First-principles data

Compound; Symmetry; System; Functional; Remark; Result
zircon-type hafnium orthosilicate; -; defect pair of substitutional N on the O site and substitutional Y on the Hf site; hybrid DFT (HSE06); the host may rearrange around N_O–Y_Hf(+1); total magnetisation (charge state +1) 1 μ_B
monoclinic hafnium dioxide; P2₁/c; defect pair of substitutional La on the Hf site and substitutional Sr on the Hf site; hybrid DFT (HSE06); the host may rearrange around La_Hf–Sr_Hf(-1); total magnetisation (charge state -1) 0 μ_B